DFT results

With a learned potential, harmonic, on a structure that the potential relaxed and DFT didn't, we obtain for Ba9Sn5Br16 in R-3m a minimum optical mode frequency at Γ from a machine-learning force field (MLFF, imaginary modes negative) of 13 cm⁻¹, a highest zone-centre mode wavenumber from an ML force field neglecting LO/TO splitting of 153 cm⁻¹, a lowest cell-doubling zone-boundary phonon frequency (MLIP, imaginary modes shown as negative) of 6 cm⁻¹, an imaginary soft-mode frequency from an ML potential (most negative value, 0 if none) of 0 cm⁻¹, a highest phonon frequency from a machine-learned interatomic potential of 153 cm⁻¹ and a MLIP-predicted mean phonon wavenumber of 87 cm⁻¹.

With PET-MAD, harmonic, on a structure that the potential relaxed and DFT didn't, we obtain for Y6O8(O2) in C2/m a minimum optical mode frequency at Γ from a machine-learning force field (MLFF, imaginary modes negative) of 18 cm⁻¹, a highest zone-centre mode wavenumber from an ML force field neglecting LO/TO splitting of 933 cm⁻¹, a lowest cell-doubling zone-boundary phonon frequency (MLIP, imaginary modes shown as negative) of 9 cm⁻¹, an imaginary soft-mode frequency from an ML potential (most negative value, 0 if none) of 0 cm⁻¹, a highest phonon frequency from a machine-learned interatomic potential of 950 cm⁻¹ and a MLIP-predicted mean phonon wavenumber of 324 cm⁻¹.